{"formula": "YSc4Ni5", "sg": "P4/mmm", "xc": "PBEsol", "unit-cell volume (Z = 1) [Å³]": 158.4}
{"formula": "KLiTe", "sg": "No. 194", "xc": "LDA", "unit cell volume [Å³]": 170.3, "number of formula units Z": 2}
{"formula": "MgAlGaO4", "sg": "No. 74", "xc": "B1WC", "unit cell volume [Å³]": 274.2, "number of atoms in the cell": 28}
{"formula": "AgC2O2", "sg": "No. 12", "xc": "r2SCAN", "cell volume [Å³]": 250.2, "number of formula units Z": 4, "volume per atom [Å³]": 12.51}
{"formula": "Tl4CuTe3", "sg": "No. 140", "xc": "r2SCAN+rVV10", "unit cell volume [Å³]": 916.5, "number of formula units Z": 4, "volume per atom [Å³]": 28.64}
{"formula": "SiO2", "sg": "P6222", "xc": "PET-OMat-S+D3(BJ) (machine-learned potential)", "unit cell volume (Z = 3) [Å³]": 124.6}
{"formula": "TiTa4Re5", "sg": "No. 123", "xc": "PBEsol", "unit cell volume (10 atoms) [Å³]": 157.2}
{"formula": "Hf2TiN3", "sg": "No. 139", "xc": "r2SCAN", "cell volume V (Z = 2) [Å³]": 132.4}
{"formula": "Hf3Al", "sg": "Pm-3n", "xc": "HISS", "unit cell volume (8 atoms) [Å³]": 167.0}
{"formula": "PtS2", "sg": "No. 227", "xc": "PBEsol", "cell volume V (Z = 16) [Å³]": 974.7, "volume per atom [Å³]": 20.31}
{"formula": "VMo3S6Se2", "sg": "No. 6", "xc": "PBE+D3(BJ)", "unit cell volume (Z = 1) [Å³]": 211.2}
{"formula": "orthorhombic CsSnBr3", "xc": "PBEsol", "unit cell volume (20 atoms) [Å³]": 716.0, "volume per atom [Å³]": 35.80}
{"formula": "Ni4As3Bi", "sg": "Pmm2", "xc": "SevenNet-l3i5 (machine-learned potential)", "cell volume (8 atoms) [Å³]": 127.6}
{"formula": "TbAlCl6", "sg": "No. 148", "xc": "r2SCAN+rVV10", "cell volume (hexagonal axes) [Å³]": 565.7, "number of formula units Z": 3, "volume per atom [Å³]": 23.57}
{"formula": "monoclinic Ga2O3", "xc": "SCAN", "unit-cell volume [Å³]": 210.2, "number of atoms in the cell": 20}
{"formula": "CdP2", "sg": "No. 164", "xc": "r2SCAN+D4", "conventional cell volume [Å³]": 54.54, "number of atoms in the cell": 3}